DFT results

crystal  space group  theory  result
cubic Nb₂Ru₆B  Fm3̄m  PET-OMat-S (machine-learned potential)  formation energy -0.26 eV per atom
Rb2CaHg2Se4  C2/m  r2SCAN+rVV10  mean Bader basin volume (Rb) 28.5 Å³; mean Bader basin volume (Ca) 14.0 Å³; mean Bader basin volume (Hg) 24.7 Å³; mean Bader basin volume (Se) 36.7 Å³